First-principles data

Ba3FeN3 (P63/m) by r2SCAN+rVV10 => D_calc 5.50 g cm⁻³, formation energy with respect to competing phases -59 meV/atom, cohesive energy of the solid 4.51 eV atom⁻¹